Computed values

1. trigonal ordered Mg₀.₂Zn₀.₈O (#156): DFT (r2SCAN) Raman shift Δν̃ of the most intense peak 92 cm⁻¹, percent area of the most intense Raman band 24, Raman scattering efficiency of the most intense mode 19 ×10⁻⁹ per cm per sr, Raman efficiency summed over all modes 80 ×10⁻⁹ per cm per sr, average ion-clamped dielectric constant 3.95
2. glassy Co–W–B (56 at.% Co, 13 at.% W and 31 at.% B): DFT (r2SCAN) (remark: a learned potential made the glass) cv (harmonic, 500 K) 0.382 J/(g K), cv (harmonic, 600 K) 0.391 J/(g K)